Simulation summary

Mg-Rh-Sn compound Mg₂RhSn (space group F4̄3m, #216)
functional: PBEsol
net moment: 0.00 μB/atom

Li-Pd-In compound LiPdIn₄ (space group Pmma, #51)
functional: r2SCAN
net moment: 0.00 μB/atom

sodium barium tin sulfide (Na₂BaSnS₄) (space group I4̄2m, #121)
functional: r2SCAN
net moment: 0.00 μB/atom

lithium rhenium iodide (Li₂ReI₆) (space group P6̄2m, #189)
functional: r²SCAN+rVV10
net moment: 0.00 μB/atom

Pt5CuBe (space group P4/mmm)
functional: r2SCAN
net moment: 0.00 μB/atom

Ca-Mg-Pb compound CaMgPb₂ (space group P4/mmm, #123)
functional: r2SCAN
net moment: 0.00 μB/atom

InGaPS (space group P3̄m1, #164)
functional: r²SCAN+rVV10
net moment: 0.00 μB/atom

magnesium cadmium arsenide (Mg₂CdAs₂) (space group P3̄m1, #164)
functional: HSE06
net moment: 0.00 μB/atom

zinc scandium niobium oxide (Zn₂ScNbO₆) (space group R3, #146)
functional: r2SCAN
net moment: 0.00 μB/atom

zinc palladium oxide (ZnPdO₃) (space group R3̄, #148)
functional: r2SCAN
net moment: 0.00 μB/atom

Ca₂SiO₄ (space group P6₃mc, #186)
functional: r2SCAN
net moment: 0.00 μB/atom

UMnSbN (space group P4/nmm, #129)
functional: r2SCAN
net moment: 0.00 μB/atom